1. HfZr3O8 (I-42m, tetragonal), Zr-on-Hf antisite defect: r²SCAN with HSE06 band edges E_ZPL (electron capture, initial charge +2) 4.20 eV, E_rel (e⁻ capture at q = +2) 3.39 eV, average phonon energy for electron capture in charge state +2 67 meV, lower limit of the Huang-Rhys parameter for electron capture at q = +2 50.4, classical barrier for nonradiative electron capture in the +2 charge state 0.05 eV
2. Cu3Mn2O8 (P-1, triclinic): r²SCAN+U distance between the nearest manganese and oxygen atoms 1.65 Å, distance between the nearest copper and oxygen atoms 1.89 Å
3. wurtzite-stannite Cu2MgSiSe4: HSE theoretical smallest valence-to-conduction band separation at the same k-point 2.15 eV
4. Y2AgF8 (C2/m), on the lattice of La2AgF8: GGA-PBEsol lowest q = 0 optical phonon frequency ν_opt (minus sign if imaginary) 53.76 cm^-1
5. Ca2AgZn4Si3 (P-4m2, tetragonal): r²SCAN CIELAB lightness L* 73, redness (a*) -1, b* value -6, C* 7
6. Sb3AsTe6 (P21/m): r²SCAN + SOC (remark: The undoped crystal's own electrons and holes change the coefficient by 10 μV/K or more up to 10¹⁹ per cm³ at 300 K, up to 10²⁰ at 600 K and up to 10²⁰ at 900 K, and the second set's often at heavier doping and lower temperature too. Those values, of which some even have their sign reversed, hang on the gap, and on giving electrons and holes the same relaxation time. r2SCAN usually makes a gap too narrow. HSE06 gives these bands a gap of 0.28 eV) undoped Seebeck coefficient at 300 K in the density-of-states scattering model -218 μV/K, undoped Seebeck coefficient at 600 K in the density-of-states scattering model -128 μV/K, undoped Seebeck coefficient at 900 K in the density-of-states scattering model -95 μV/K
7. CaAg4ZnIn2 (R-3m, rhombohedral): r²SCAN λ at the reflectance dip 510 nm, reflectivity at the bottom of the spectral dip 65 %
8. TaNb14Fe (P4/mmm, tetragonal): r²SCAN TC 231 K, magnetic transition temperature (MFA) 306 K, Weiss temperature θW 306 K
9. Hg2Cd3Se3Te2 (Cm, monoclinic): MACE-MPA-0 (machine-learned potential) lowest q = 0 optical phonon frequency ν_opt (minus sign if imaginary) 26.04 cm^-1
10. Si(NH2)2F2 (C2/m, monoclinic): r²SCAN+rVV10 ⟨q_Bader⟩(Si) 3.28 e, ⟨q_Bader⟩(N) -1.65 e, ⟨q_Bader⟩(H) 0.44 e, ⟨q_Bader⟩(F) -0.88 e
11. BaZrN2 (P4/nmm), Ho on Ba's site: r²SCAN with HSE06 band edges (remark: further charges may be stable; 4f levels left out) trap depth Ec − Et (1+/0) 0.00 eV
12. Y2Pt4CuP3 (P-4m2, tetragonal): r²SCAN ⟨q_Bader⟩(Y) 1.84 e, ⟨q_Bader⟩(Pt) -0.79 e, ⟨q_Bader⟩(Cu) 0.13 e, ⟨q_Bader⟩(P) -0.22 e
13. Sr2CaMoO6 (Pmmn), (100) surface, ending in O over O, from the bulk band edges: r²SCAN E_vac − E_VBM 6.11 eV
14. MgYLa2O (P4/mmm): GGA-PBEsol ΔHf -1.24 eV/atom
15. α-quartz germania, diffusion of interstitial Cl, charge state +1: RPA+ on r²SCAN's orbitals (remark: this method missed its lab check) barrier height for migration in the [0 0 1] direction 0.91 eV
16. melt-quenched amorphous 21.1In2O3·19.7Al2O3·33.8SnO2·25.4ZnO: r²SCAN with HSE06's shift (remark: a learned potential made the glass) n(633 nm) 1.968
17. Sr2LuAsO6 (C2/m, monoclinic), on the lattice of Sr2LuSbO6: r²SCAN theoretical electronic band gap 3.38 eV
18. WPt5 (P-62m, hexagonal): r²SCAN N(EF) including spin-orbit coupling 1.01 per eV per atom, cohesive energy Ec including the spin-orbit interaction 5.71 eV/atom
19. Ca2NF (R3m): r²SCAN + SOC VB spin splitting 0.00 meV, conduction-band spin splitting 0.00 meV
20. ZrTeSeS (P2_1/m, monoclinic): r²SCAN+rVV10 (remark: may be too low, without LO-TO splitting) maximum phonon frequency 330 cm^-1
21. Rh3Ga (P6_3/mmc, hexagonal): PET-MAD-S 1.6 (machine-learned potential) lowest q = 0 optical phonon frequency ν_opt (minus sign if imaginary) -43.70 cm^-1
22. Cu4GeS4 (P21/c), (010) surface: r²SCAN surface energy σ 0.31 J m⁻²
23. BaSrZn2O2Se2 (P3m1), Sr vacancy: r²SCAN with HSE06 band edges (remark: further charges may be stable) number of unpaired electrons per defect of charge +4 0.00, number of unpaired electrons per defect of charge -1 1, number of unpaired electrons per defect of charge -2 0.00
24. BeMg4SSe4 (R3m, rhombohedral): GGA-PBEsol volume 23.5 Å³/atom
25. Im-3m Fe(111) on I222 Ag2BaSnS4(010): r²SCAN+rVV10 with HSE06 band edges (remark: this method failed a lab check: a barrier's change between two metals on one substrate) n-type Schottky barrier height 0.639 eV, p-type Schottky barrier height 0.682 eV
26. Ni2NbSn (Cmcm, orthorhombic), no spin: r²SCAN ΔHf -0.17 eV/atom
27. AsP3 (Cm), electrons: r²SCAN + SOC (remark: The undoped crystal's own electrons and holes change the coefficient by 10 μV/K or more up to 10¹⁸ per cm³ at 300 K, up to 10²⁰ at 600 K and up to 10²⁰ at 900 K, and the second set's often at heavier doping and lower temperature too. Those values hang on the gap, and on giving electrons and holes the same relaxation time. r2SCAN usually makes a gap too narrow. HSE06 gives these bands a gap of 0.55 eV) Seebeck coefficient at 900 K and a carrier concentration of 1e+18 cm⁻³ -108 μV/K, Seebeck coefficient at 900 K and a carrier concentration of 1e+19 cm⁻³ -125 μV/K, Seebeck coefficient at 900 K and a carrier concentration of 1e+20 cm⁻³ -206 μV/K, Seebeck coefficient at 900 K and a carrier concentration of 1e+21 cm⁻³ -114 μV/K
28. WFe4Al5 (P4/mmm, tetragonal): r²SCAN elastic stiffness constant C11 377 GPa, elastic stiffness constant C12 7.1 GPa, elastic stiffness constant C13 94.9 GPa, elastic stiffness constant C33 221 GPa, elastic stiffness constant C44 99.9 GPa, elastic stiffness constant C66 16.4 GPa
29. TiHf4NbC6 (P3m1, trigonal), O atom occupying a C lattice site (site 1 of 6), 1 in 24: GGA-PBEsol electronic density of states near the Fermi level (within about 0.4 eV) 0.205 states/eV per atom
30. BaCuAuP (P4/nmm, tetragonal): r²SCAN elastic shear modulus 25.2 GPa, E 66.8 GPa, Poisson's ratio (μ) 0.33, density ρ 7.96 g/cm^3, K 64.2 GPa, A^U 1.0
31. melt-quenched amorphous Ge27Si37Te36: r²SCAN+rVV10 (remark: a learned potential made the glass; its conductivities tend to be high) κ_min (Cahill-Pohl, 300 K) 0.43 W m-1 K-1, κ_min (Cahill-Pohl, high-T limit) 0.44 W m-1 K-1, longitudinal sound velocity 3.42 km/s, shear sound velocity 1.94 km/s
32. SiP2Se6 (R3, rhombohedral), electron carriers: r²SCAN + SOC Seebeck coefficient at 900 K and a carrier concentration of 1e+18 cm⁻³ -530 μV/K, Seebeck coefficient at 900 K and a carrier concentration of 1e+19 cm⁻³ -340 μV/K, Seebeck coefficient at 900 K and a carrier concentration of 1e+20 cm⁻³ -191 μV/K, Seebeck coefficient at 900 K and a carrier concentration of 1e+21 cm⁻³ -119 μV/K